Calculated properties

formula	symmetry	method	remark	result
F2Gd2OSe	#176	r2SCAN meta-GGA	-	energy above hull 0.0 meV/atom; cohesive energy 6.19 eV/atom; density 7.44 g/cm³
C14H18Ag2I4N2	#2	r2SCAN+rVV10	-	energy above hull 146 meV/atom; cohesive energy 4.40 eV/atom; density 2.97 g/cm³; formation energy with spin-orbit coupling -0.109 eV/atom
As5ITe7	#8	r2SCAN+rVV10	-	energy above hull 29 meV/atom; cohesive energy 2.64 eV/atom; density 5.86 g/cm³; formation energy with spin-orbit coupling -0.002 eV/atom
EuO6RaSbSr	#15	r2SCAN meta-GGA	-	energy above hull 27 meV/atom; cohesive energy 5.19 eV/atom; density 7.45 g/cm³; formation energy with spin-orbit coupling -2.685 eV/atom
triplite-type Co2FO4P	#15	r2SCAN+U	-	energy above hull 0.0 meV/atom; density 4.32 g/cm³
K3SbSe3	#198	r2SCAN+rVV10	-	energy above hull 0.0 meV/atom; cohesive energy 3.08 eV/atom; density 3.45 g/cm³; formation energy with spin-orbit coupling -1.128 eV/atom
CeK3Pr2Se6	#12	r2SCAN+rVV10	4f levels left out	energy above hull 0.0 meV/atom; density 4.52 g/cm³; net moment without the 4f moments of Pr 1 μB per formula unit
In2MoO8U	#65	r2SCAN+U	-	energy above hull 57 meV/atom; density 7.34 g/cm³